DFT results

monoclinic Ca$_{2}$N$_{2}$S (space group C2/c) | r2SCAN | mean on site force constant (Ca): 96 N/m | mean on site force constant (N): 351 N/m | mean on site force constant (S): 100 N/m
orthorhombic Ag$_{3}$VSe$_{2}$S$_{2}$ (space group Cmm2) | r2SCAN+rVV10 | formation energy: -0.4 eV per atom